First-principles data

Au$_4$Ca$_2$Ga$_3$In (P$\bar{4}$m2) by DFT-r2SCAN => shear modulus 20.3 GPa, Young's modulus 56.3 GPa, Poisson ratio 0.38, density 9.39 g/cm³, hydrostatic bulk modulus 79.5 GPa, universal anisotropy index 0.34
Sc3Cu4Si2 (P-62m) by DFT-r2SCAN => shear modulus 66.7 GPa, Young's modulus 168 GPa, Poisson ratio 0.26, density 5.33 g/cm³, hydrostatic bulk modulus 118 GPa, universal anisotropy index 0.38
AuLi$_3$S$_2$ (Ibam) by DFT-r2SCAN => shear modulus 21.9 GPa, Young's modulus 56.1 GPa, Poisson ratio 0.28, density 4.56 g/cm³, hydrostatic bulk modulus 42.1 GPa, universal anisotropy index 0.55
Cr$_3$P (Pm$\bar{3}$n) by DFT-r2SCAN => shear modulus 160 GPa, Young's modulus 387 GPa, Poisson ratio 0.21, density 7.16 g/cm³, universal anisotropy index 0.04; vs lab value: Cr3P (tetragonal, I-4): density 6.2 g/cm³
alpha-aluminum by DFT-r2SCAN => shear modulus 42 GPa, Young's modulus 110 GPa; vs lab value: shear modulus 25 GPa, Young's modulus 70 GPa (bulk)
ScZr4B4C3 (P3m1) by DFT-r2SCAN => shear modulus 183 GPa, Young's modulus 429 GPa
Ba$_2$CuSn$_3$ (Fmmm) by DFT-r2SCAN => shear modulus 28.5 GPa, Young's modulus 69.7 GPa, Poisson ratio 0.22, density 5.86 g/cm³, hydrostatic bulk modulus 40.0 GPa, universal anisotropy index 0.27
Li$_2$Mn$_3$O$_8$Ti (C2/m) by r²SCAN+U => shear modulus 67 GPa, Young's modulus 170 GPa
Ni$_9$Si (Cmmm) by DFT-r2SCAN => shear modulus 101 GPa, Young's modulus 263 GPa
AcO$_4$V (P2$_1$/c) by DFT-r2SCAN => shear modulus 41 GPa, Young's modulus 109 GPa
N$_4$PtSr$_8$ (R$\bar{3}$m) by r²SCAN+rVV10 => shear modulus 19.7 GPa, Young's modulus 50.2 GPa, Poisson ratio 0.27, density 4.44 g/cm³, hydrostatic bulk modulus 36.8 GPa, universal anisotropy index 0.95
Zr5Ga3 (P63/mcm) by DFT-r2SCAN => shear modulus 72.3 GPa, Young's modulus 179 GPa, Poisson ratio 0.24, density 6.76 g/cm³, hydrostatic bulk modulus 112 GPa, universal anisotropy index 0.04
AuLiS (Fddd) by r²SCAN+rVV10 => shear modulus 13 GPa, Young's modulus 35 GPa
NiPtY$_2$ (Pmc2$_1$) by DFT-r2SCAN => shear modulus 26.8 GPa, Young's modulus 73.6 GPa, Poisson ratio 0.37, density 8.46 g/cm³, hydrostatic bulk modulus 94.2 GPa, universal anisotropy index 1.2
Au$_4$Ga$_3$La (P4/mmm) by DFT-r2SCAN => shear modulus 23.7 GPa, Young's modulus 65.8 GPa, Poisson ratio 0.39, density 11.7 g/cm³, hydrostatic bulk modulus 98.0 GPa, universal anisotropy index 0.69
AsMgNdO (P4/nmm) by r²SCAN+rVV10 => shear modulus 41 GPa, Young's modulus 103 GPa
Ag4CdO5 (I4/m) by DFT-r2SCAN => shear modulus 13 GPa, Young's modulus 39 GPa
Zr6C2ON2 (C2/m) by DFT-r2SCAN => shear modulus 127 GPa, Young's modulus 316 GPa
N$_4$Si$_2$Ta (P6$_3$/mmc) by DFT-r2SCAN => shear modulus 81 GPa, Young's modulus 195 GPa
CuFO$_3$Ta (P$\bar{1}$) by DFT-r2SCAN => shear modulus 46.5 GPa, Young's modulus 120 GPa, Poisson ratio 0.29, density 6.90 g/cm³, hydrostatic bulk modulus 66.3 GPa, universal anisotropy index 5.2
As$_4$BeMgSn$_2$ (I$\bar{4}$) by r²SCAN+rVV10 => shear modulus 33.0 GPa, Young's modulus 84.0 GPa, Poisson ratio 0.27, density 4.82 g/cm³, hydrostatic bulk modulus 61.9 GPa, universal anisotropy index 0.58
AgSn$_3$Sr$_3$ (C2/m) by DFT-r2SCAN => shear modulus 26.9 GPa, Young's modulus 65.6 GPa, Poisson ratio 0.22, density 5.44 g/cm³, hydrostatic bulk modulus 39.0 GPa, universal anisotropy index 0.10
platinum trifluoride (R$\bar{3}$) by DFT-r2SCAN => shear modulus 17.5 GPa, Young's modulus 46.2 GPa, Poisson ratio 0.32, density 7.83 g/cm³, hydrostatic bulk modulus 41.6 GPa, universal anisotropy index 3.9
AlCuNb$_2$Zn$_2$ (Cmcm) by DFT-r2SCAN => shear modulus 98 GPa, Young's modulus 245 GPa